orthorhombic intermetallic VMnNiPt (No. 47) by DFT-r2SCAN → energy above hull 3 meV/atom, cohesive energy 5.06 eV/atom, states at Fermi level 0.47 per eV per atom, unenhanced Sommerfeld coefficient 4.48 mJ/(mol K²), density 11.36 g/cm³, formation energy with spin-orbit coupling -0.494 eV/atom
MgTa2O6 (Pbcn) by DFT-r2SCAN → isochoric heat capacity (50 K) 19.8 J/(mol K), isochoric heat capacity (100 K) 61.2 J/(mol K), isochoric heat capacity (200 K) 127.8 J/(mol K), isochoric heat capacity (298 K) 164.7 J/(mol K), isochoric heat capacity (600 K) 205.2 J/(mol K), isochoric heat capacity (1000 K) 216.9 J/(mol K)
cubic intermetallic La4RhZn (No. 216) by DFT-r2SCAN → energy above hull 19 meV/atom, cohesive energy 4.19 eV/atom, states at Fermi level 0.76 per eV per atom, unenhanced Sommerfeld coefficient 10.74 mJ/(mol K²), density 6.89 g/cm³
rhombohedral CaZr(SO4)3 (No. 161) by DFT-r2SCAN → isochoric heat capacity (50 K) 68 J/(mol K), isochoric heat capacity (100 K) 134 J/(mol K), isochoric heat capacity (200 K) 218 J/(mol K), isochoric heat capacity (298 K) 274 J/(mol K), isochoric heat capacity (600 K) 360 J/(mol K), isochoric heat capacity (1000 K) 398 J/(mol K)